Calculated properties

Crystal; Space group; Method; Result
Mn₃Rh₁₃; No. 38; r²SCAN; total magnetic moment per atom 0.0 Bohr magnetons per atom
Y6Si2C; P21/c; r²SCAN; electronic density of states at the Fermi level N(EF) 0.61 per eV per atom
Cs8I3Br5; R-3m; r2SCAN+rVV10; volume 51 Å³/atom
Rb₂KTiCl₆; No. 71; r2SCAN+U+rVV10; "electron m* (∥ a) 2.4 m0; electron effective mass along [010] 3.9 m0; c-axis electron effective mass 36 m0"